First-principles data

Formula, Symmetry, Case, Method, Remark, Bulk modulus [GPa], expt.
Ga₆ZnLa, P4/mmm, -, r²SCAN, -, 72, -
Cr₂V, I4/mmm, -, r²SCAN, -, 113, -
Hf₄Se, Pm-3m, -, r²SCAN, -, 123, -
PbSnTeSe, R3m, -, r2SCAN+rVV10, -, 43, -
GaInAg₂O₄, Pmma, -, PET-OMat-S (machine-learned potential), -, 116, -
BaSb8, P-1, -, r²SCAN, -, 19, -
Ti2Ni9Ga, P4/mmm, -, r²SCAN, -, 211, -
Cr₃VZr₄Ge₄, C2/m, -, GGA-PBEsol, doubtful, 145, -
GaPtCa, Pnma, spin polarisation off, r²SCAN, -, 92, -
tetragonal zinc difluoride, -, -, RPBE, -, 78, bulk modulus 105 GPa
PtMg₃Y₃Si₂, P-62m, -, r²SCAN, -, 81, -
CuPd₃, Pm-3m, -, r²SCAN, -, 180, -
silver gallium diselenide (AgGaSe₂), P4₂/m, -, HSE, -, 6, "AgGaSe2 (chalcopyrite, I-42d): bulk modulus 59.8 GPa"
SrKTlO2, C2/m, -, rVV10, -, 37, -
ZnCuPdY, R3m, -, r²SCAN, -, 88, -
Cu₃MoTe₄, P-43m, -, MACE-MPA-0 (machine-learned potential), -, 24, -
Ba2CaCoV2F14, C2/c, -, r2SCAN+U, -, 67, -
Hf₇Te, Fm-3m, -, MACE-MPA-0 (machine-learned potential), -, 105, -
Sc₄Cu₃Ba₃O₁₂, I4/mcm, -, r²SCAN, -, 134, -
PtY₂Si, Amm2, -, r²SCAN, -, 98, -
TlKCl₂, R-3m, -, HSE, -, 18, -
Al₂AuZr₂, C2/m, -, r²SCAN, -, 127, -
LuGd₇O₁₂, I2₁2₁2₁, -, r²SCAN, -, 144, -
Sc₅GeTe₄, I4/m, -, r²SCAN, -, 65, -
AlRh₆Mn₅, Cmmm, -, r²SCAN, -, 182, -
Sn3PbGe8, Cm, -, MACE-MPA-0 (machine-learned potential), -, 51, -
AgHf₄N₂S, P-6m2, -, PET-OMat-S (machine-learned potential), -, 151, -
MnAuGa, P-6m2, -, r²SCAN, -, 103, -
Mo₄W₅Nb, P4/mmm, -, r²SCAN, -, 286, -
scheelite lithium yttrium fluoride, -, -, revPBE+D3, -, 79, bulk modulus 81 GPa
GaCo₈Mn₄Si₃, R-3m, -, r²SCAN, -, 227, -
Hf3Ti2Al3, R-3m, -, r²SCAN, -, 116, -